Computed values

Within r²SCAN+rVV10, Sb2TeS2(01-18) surface [R3m, No. 160] is found to have a surface energy γ of 0.3 J m⁻². Within HSE06 hybrid DFT, the O_i defect in a-O-Ge (33.3 at.% Ge, balance O) (site-to-site average) (remark: this method missed its lab check; a learned potential made the glass; often inside a band) is found to have a vertical level position in the gap measured from EV, charge change -1 to -2 of 5.62 eV and an EC − Et, vertical transition -1 → -2 of -0.39 eV. Within r2SCAN meta-GGA, Sc5ZrIn6 [Immm, No. 71] is found to have a rigidity modulus of 45.9 GPa, a Young's modulus of 115 GPa, a negative ratio of transverse to axial strain of 0.25, a crystallographic density Dx of 6.26 g/cm3, an inverse volume compressibility of 76.1 GPa and a universal anisotropy factor AU of 0.55. The (110) surface of Pt2Ni5Ga2 [C2/m] (6.8 Å film) was studied in HSE06 hybrid DFT, where its electronic density of states near the Fermi level (within about 0.2 eV) equals 0.625 states/eV per atom. Within r²SCAN+U, TlMnInF6 [P-31c, No. 163] is found to have a VB effective density of states at 300 K of 2e+20 cm^-3, a valence-band separation Ev1 − Ev2 within the VBM spin channel of 0.02 eV and an E_VBM − E_VBM(opposite spin) of 1.22 eV. Within MEAM (force field), CoCu3(010) surface [C2/m, No. 12] (4.9 Å thick film) is found to have a surface energy γ of 1.5 J m⁻². BaHfSe2S [P4/mmm, No. 123] was studied in r²SCAN+rVV10, where its bulk modulus equals 74 GPa. Within HSE06 hybrid DFT, CuAgIn2Te4 [Pm, No. 6] ((2,2) superlattice) is found to have a mean atomic volume of 33 A^3/atom. Within rVV10, Mg2HgI4 [R-3m, No. 166] is found to have a min. optical phonon freq. at Γ (imag. as negative) of 17.64 cm⁻¹. Within r²SCAN+rVV10, C15H14Cl2 [P-1] is found to have an E_above_hull of 257 meV per atom, a crystal binding energy relative to isolated atoms of 4.82 eV/atom and a crystallographic density Dx of 1.40 g/cm3. Within r²SCAN+rVV10, C24H30Cl4N4O2 [P-1, No. 2] is found to have a n(N 2p) per atom summed over filled states of 3.4, a normalized first moment of the occupied N 2p projected density of states about the VBM of -7.19 eV, a n(Cl 3p) per atom summed over filled states of 5.7 and a normalized first moment of the occupied Cl 3p projected density of states about the VBM of -0.88 eV. CsAg3Te2 [C2/m, No. 12] was studied in DFT (PBEsol), where its computed band gap Eg equals 1.7 eV. Within DFT (PBEsol), Sr2MgSe3 [P-3m1, No. 164] is found to have an elastic Debye temperature θD of 277.4 K. The (Pt_Si–Te_Si) defect complex in diamond cubic Si [Fd-3m, No. 227] was studied in HSE06 hybrid DFT (remark: shallow levels aren't counted), where its most positive stable charge state equals 2 e and its most negative stable charge state equals 0 e. Within r2SCAN meta-GGA, NiAu6Zn [P4/mmm, No. 123] is found to have a ρλ along the worst axis of 11.0 ×10⁻¹⁶ Ω m² and a transport spin polarisation of 10 %. La2IrAgAl [P21/m, No. 11] was studied in r2SCAN meta-GGA, where its σ_abs/V for a small spherical nanoparticle in water at λ = 400–700 nm equals 18 μm²/μm³ and its σ_abs/V for a small spherical nanoparticle in water at λ = 700–1350 nm equals 5.8 μm²/μm³. Within HSE06 hybrid DFT, SrCo2O4 [P21/m, No. 11] is found to have a computed Eg (direct) of 2.71 eV and a computed SOC-corrected band gap of 2.71 eV. Within r2SCAN meta-GGA, Zr3InB [Pm-3m, No. 221] is found to have an average QTAIM atomic volume of Zr of 16.7 Å^3, an average QTAIM atomic volume of In of 33.6 Å^3 and an average QTAIM atomic volume of B of 17.2 Å^3. Within r2SCAN meta-GGA, La3Cu4Ga4 [Immm, No. 71] is found to have an average QTAIM atomic volume of La of 23.2 Å^3, an average QTAIM atomic volume of Cu of 18.4 Å^3 and an average QTAIM atomic volume of Ga of 21.2 Å^3. Within r2SCAN meta-GGA, TiMnCoSi [F-43m, No. 216] is found to have a bulk modulus divided by modulus of rigidity of 1.55, a longitudinal acoustic velocity of 8.03 km/s, a shear wave velocity of 4.73 km/s, a mean sound velocity vm of 5.24 km/s, a T_Debye of 693 K and a glass limit of κ_lat of 1.9 W/(m·K). Ga2Se2S [Cc, No. 9] was studied in r2SCAN meta-GGA, where its mean on-site force constant Φii of Ga equals 162 N/m, its mean on-site force constant Φii of Se equals 134 N/m and its mean on-site force constant Φii of S equals 142 N/m. Within RPA+ on HSE06's orbitals, vacancy-mediated Zn self-diffusion in wurtzite ZnO (2- charge state) (remark: not checked against measurements) is found to have a hopping barrier ΔEm for the shortest site-to-site jump (3.21 Å) of 1.09 eV. Within HSE06 with spin–orbit coupling, negative charge carriers (e⁻) in La3Ga4Cl [I4/mcm, No. 140] is found to have a thermoelectric power (TEP) at 900 K with doping of 1e+18 per cubic centimetre of 1 uV/K, a thermoelectric power (TEP) at 900 K with doping of 1e+19 per cubic centimetre of 1 uV/K, a thermoelectric power (TEP) at 900 K with doping of 1e+20 per cubic centimetre of 1 uV/K and a thermoelectric power (TEP) at 900 K with doping of 1e+21 per cubic centimetre of 9 uV/K. Within r2SCAN meta-GGA, Mo3Sn on amorphous Al2O3 (remark: a learned potential made the glass; this method failed a lab check: effective work function on HfO₂) is found to have an effective workfunction Φ_eff of 4.22 eV. Within r²SCAN+rVV10, ordered W0.5Mo0.5S2 [P-3m1, No. 164] (T = 600 K) is found to have a median group velocity vg of the heat carriers in the most thermally resistive direction of 1.5 km/s and a median phonon lifetime (heat-carrying modes, minimum-κ direction) of 67 ps. SrMn2NAs [Cmcm, No. 63] (in the CaMn2NAs lattice) was studied in DFT (PBEsol), where its min. optical phonon freq. at Γ (imag. as negative) equals 136.9 cm⁻¹. Y2Ir4AlSn3 [P-4m2] was studied in r2SCAN meta-GGA, where its imaginary part of the interband dielectric function at 3 eV equals 12 and its imaginary part of the interband dielectric function at 5 eV equals 8.2. C14H24N2O16S2 [P-1, No. 2] was studied in r²SCAN+rVV10, where its Bader partial charge averaged over C sites equals 0.29 e, its Bader partial charge averaged over H sites equals 0.48 e, its Bader partial charge averaged over O sites equals -1.30 e, its Bader partial charge averaged over N sites equals -0.83 e and its Bader partial charge averaged over S sites equals 3.38 e. Mg3Pt3Ga2 [Immm, No. 71] was studied in r2SCAN meta-GGA, where its crystallographic density Dx equals 10.66 g/cm3, its mean distance to the closest neighbouring atom equals 2.684 angstrom, its lattice constant a equals 3.847 angstrom, its unit cell dimension b equals 4.032 angstrom, its lattice parameter c equals 16.03 angstrom and its average distance from the Ga site to its 12 nearest neighbors equals 2.775 angstrom. Within DD-RSH-CAM, O vacancy in SrBe3O4 [P-62c] (site 2d at 2/3 1/3 0.25) (remark: further charges may be stable) is found to have a (+2/+1) CTL above the VBM of 4.73 eV, a (+2/+1) CTL below the CBM of 2.98 eV, a (+1/0) CTL above the VBM of 5.57 eV and a (+1/0) CTL below the CBM of 2.14 eV. La5AlGe2 [I4/mcm] was studied in r2SCAN meta-GGA, where its ΔEf equals -0.6 eV/atom. NbCuGa2 [P4/mmm] was studied in r2SCAN meta-GGA, where its mean atomic volume equals 15 A^3/atom.